CoMoF₆ (No. 148) | r2SCAN+U | field gradient Vzz (Co) 9.40 ×10²¹ V/m² | field gradient's asymmetry (Co) 0.00 | quadrupole coupling size (Co) 95.4 MHz | highest NQR line (Co) 20.4 MHz | field gradient Vzz (Mo) 17.4 ×10²¹ V/m² | field gradient's asymmetry (Mo) 0.00
CuTh₂(PO₄)₃ (No. 15) | DFT-r2SCAN | field gradient Vzz (Cu) -9.09 ×10²¹ V/m² | field gradient's asymmetry (Cu) 0.34 | quadrupole coupling size (Cu) 48.4 MHz | highest NQR line (Cu) 24.6 MHz | field gradient Vzz (Th) -30.3 ×10²¹ V/m² | field gradient's asymmetry (Th) 0.27
Mn3Fe (Cmcm) | DFT-r2SCAN | field gradient Vzz (Fe) 2.58 ×10²¹ V/m² | field gradient's asymmetry (Fe) 0.82
CaLa₂YIr (No. 123) | DFT-r2SCAN | field gradient Vzz (Y) -15.6 ×10²¹ V/m² | field gradient's asymmetry (Y) 0.00
LaYAu₂ (No. 123) | DFT-r2SCAN | field gradient Vzz (La) 5.74 ×10²¹ V/m² | field gradient's asymmetry (La) 0.00 | quadrupole coupling size (La) 28.6 MHz | highest NQR line (La) 6.13 MHz | field gradient Vzz (Y) -2.46 ×10²¹ V/m² | field gradient's asymmetry (Y) 0.00
Sc₄MgCu₂Ag (No. 166) | DFT-r2SCAN | field gradient Vzz (Mg) -0.47 ×10²¹ V/m² | field gradient's asymmetry (Mg) 0.00 | quadrupole coupling size (Mg) 2.25 MHz | highest NQR line (Mg) 0.674 MHz | field gradient Vzz (Cu) 0.73 ×10²¹ V/m² | field gradient's asymmetry (Cu) 0.00
Ni₅GeP₂ (No. 71) | DFT-r2SCAN | field gradient Vzz (Ge) 4.57 ×10²¹ V/m² | field gradient's asymmetry (Ge) 0.48 | quadrupole coupling size (Ge) 21.7 MHz | highest NQR line (Ge) 3.55 MHz | field gradient Vzz (P) -3.88 ×10²¹ V/m² | field gradient's asymmetry (P) 0.29
Cs₂TlPCl₆ (No. 225) | r2SCAN+rVV10 | field gradient Vzz (Cs) 0.00 ×10²¹ V/m² | field gradient Vzz (Tl) 0.00 ×10²¹ V/m² | field gradient Vzz (P) 0.00 ×10²¹ V/m² | field gradient Vzz (Cl) 15.8 ×10²¹ V/m² | field gradient's asymmetry (Cl) 0.00 | quadrupole coupling size (Cl) 31.2 MHz
MoPd₅Pt₂ (No. 55) | DFT-r2SCAN | field gradient Vzz (Mo) 4.42 ×10²¹ V/m² | field gradient's asymmetry (Mo) 0.17 | quadrupole coupling size (Mo) 2.35 MHz | highest NQR line (Mo) 0.701 MHz
Ba₃Zn₂Al₂ (No. 57) | DFT-r2SCAN | field gradient Vzz (Zn) 6.15 ×10²¹ V/m² | field gradient's asymmetry (Zn) 0.31 | quadrupole coupling size (Zn) 18.2 MHz | highest NQR line (Zn) 5.34 MHz
Ru₅PdGa₆ (No. 71) | DFT-r2SCAN | field gradient Vzz (Pd) 2.75 ×10²¹ V/m² | field gradient's asymmetry (Pd) 0.91 | quadrupole coupling size (Pd) 43.9 MHz | highest NQR line (Pd) 11.8 MHz
ZrPd₆Cu (No. 123) | DFT-r2SCAN | field gradient Vzz (Zr) -2.81 ×10²¹ V/m² | field gradient's asymmetry (Zr) 0.00 | quadrupole coupling size (Zr) 12.0 MHz | highest NQR line (Zr) 3.59 MHz | field gradient Vzz (Cu) -0.51 ×10²¹ V/m² | field gradient's asymmetry (Cu) 0.00
BaB2TeO6 (R-3) | DFT-r2SCAN | field gradient Vzz (Ba) -8.08 ×10²¹ V/m² | field gradient's asymmetry (Ba) 0.00 | quadrupole coupling size (Ba) 46.1 MHz | highest NQR line (Ba) 23.1 MHz | field gradient Vzz (B) 2.60 ×10²¹ V/m² | field gradient's asymmetry (B) 0.00
Ca₃Ni₂Si₄ (No. 12) | DFT-r2SCAN | field gradient Vzz (Ni) 0.77 ×10²¹ V/m² | field gradient's asymmetry (Ni) 0.14 | quadrupole coupling size (Ni) 3.02 MHz | highest NQR line (Ni) 1.51 MHz
SrCaMg2Sn2 (P-3m1) | DFT-r2SCAN | field gradient Vzz (Sr) -0.84 ×10²¹ V/m² | field gradient's asymmetry (Sr) 0.00 | quadrupole coupling size (Sr) 6.21 MHz | highest NQR line (Sr) 1.03 MHz | field gradient Vzz (Ca) 0.00 ×10²¹ V/m² | field gradient Vzz (Mg) 1.88 ×10²¹ V/m²
NbVF6 (Fm-3m) | r2SCAN+U | field gradient Vzz (Nb) 12.8 ×10²¹ V/m² | field gradient's asymmetry (Nb) 0.00 | quadrupole coupling size (Nb) 99.0 MHz | highest NQR line (Nb) 16.5 MHz | field gradient Vzz (V) 2.36 ×10²¹ V/m² | field gradient's asymmetry (V) 0.00
RbAcMgSe₃ (No. 11) | r2SCAN+rVV10 | field gradient Vzz (Rb) 1.88 ×10²¹ V/m² | field gradient's asymmetry (Rb) 0.73 | quadrupole coupling size (Rb) 6.05 MHz | highest NQR line (Rb) 3.28 MHz | field gradient Vzz (Mg) -0.99 ×10²¹ V/m² | field gradient's asymmetry (Mg) 0.91
Y₃RuB₇ (No. 63) | DFT-r2SCAN | field gradient Vzz (Ru) -1.54 ×10²¹ V/m² | field gradient's asymmetry (Ru) 0.26 | quadrupole coupling size (Ru) 17.1 MHz | highest NQR line (Ru) 5.07 MHz
Y₄GaSn (No. 15) | DFT-r2SCAN | field gradient Vzz (Ga) 8.15 ×10²¹ V/m² | quadrupole coupling size (Ga) 33.7 MHz | highest NQR line (Ga) 16.8 MHz | field gradient Vzz (Sn) 12.4 ×10²¹ V/m²
Hf₃ZrBN₃ (No. 221) | DFT-r2SCAN | field gradient Vzz (Hf) -25.9 ×10²¹ V/m² | field gradient's asymmetry (Hf) 0.00 | quadrupole coupling size (Hf) 2109 MHz | highest NQR line (Hf) 452 MHz | field gradient Vzz (Zr) 0.00 ×10²¹ V/m² | field gradient Vzz (B) 0.00 ×10²¹ V/m²
PbZnMnF6 (P-31c) | r2SCAN+U | field gradient Vzz (Mn) 1.70 ×10²¹ V/m² | field gradient's asymmetry (Mn) 0.00 | quadrupole coupling size (Mn) 13.6 MHz | highest NQR line (Mn) 4.08 MHz | field gradient Vzz (F) -5.52 ×10²¹ V/m² | field gradient's asymmetry (F) 0.46
Sc₂Mn₃Ge (No. 40) | DFT-r2SCAN | field gradient Vzz (Sc) -2.00 ×10²¹ V/m² | field gradient's asymmetry (Sc) 0.53 | quadrupole coupling size (Sc) 10.7 MHz | highest NQR line (Sc) 2.22 MHz | field gradient Vzz (Ge) -3.87 ×10²¹ V/m² | field gradient's asymmetry (Ge) 0.19
francium peroxide (No. 71) | r2SCAN+rVV10 | field gradient Vzz (Fr) 3.71 ×10²¹ V/m² | field gradient's asymmetry (Fr) 0.84 | field gradient Vzz (O) 29.2 ×10²¹ V/m² | field gradient's asymmetry (O) 0.04 | quadrupole coupling size (O) 18.1 MHz | highest NQR line (O) 5.42 MHz
MgZn2Ga2 (I4/mmm) | DFT-r2SCAN | field gradient Vzz (Mg) 0.73 ×10²¹ V/m² | field gradient's asymmetry (Mg) 0.00 | quadrupole coupling size (Mg) 3.49 MHz | highest NQR line (Mg) 1.05 MHz | field gradient Vzz (Zn) -5.71 ×10²¹ V/m² | field gradient's asymmetry (Zn) 0.00